compound & symmetry & functional & result \\
\hline
La-Mg-In compound LaMgIn$_3$ & I-4m2 & r2SCAN meta-GGA & states at the Fermi level 0.59 per eV per atom \\
Im-3m Cr(111) on P63mc CdS(0001)A & - & r2SCAN+rVV10 & shortest distance across 2.25 Å; interface dipole -0.48 eV \\